Computed values

According to r2SCAN meta-GGA, CdInPS (R3m) (-2.4% uniaxial strain along [0001]) has an average Poisson strain of 0.650 %. At the r2SCAN meta-GGA level, InGa2 (I4/mmm, no. 139) (ε_[100] = +2%, uniaxial) (remark: doubtful: the k-mesh, or the interpolation on it, may be too coarse) shows an average Poisson strain of -0.720 %. According to r2SCAN+D3(BJ), epsilon-InSe (ε_[11-20] = +1.5%, uniaxial) has an average Poisson strain of -0.442 %. According to r2SCAN meta-GGA, V5Ge3 (P63/mcm, no. 193) (ε_[1-100] = -2%, uniaxial) (remark: doubtful) has an average Poisson strain of 0.517 %. At the HSE06 hybrid DFT level, MgHg2ZnTe4 (P-4m2) (-1% uniaxial strain along [001]) shows an average Poisson strain of 0.385 %. At the r2SCAN meta-GGA level, Pd8Te (I4/mmm, no. 139) (ε_[001] = +2%, uniaxial) shows an average Poisson strain of -0.821 %. At the HSE06 hybrid DFT level, CsK2AsO4 (I-42m, no. 121) (ε_[110] = -1%, uniaxial) shows an average Poisson strain of 0.494 %.